DFT results

When nickel ditelluride (No. 166) is calculated with PET-OMat-S (machine-learned potential) (remark: doubtful: it includes the strain energy of another functional's geometry), the formation energy is -0.19 eV/atom. As measured, NiTe2 (P-3m1) has a formation enthalpy of -21 kcal/mol (298 K).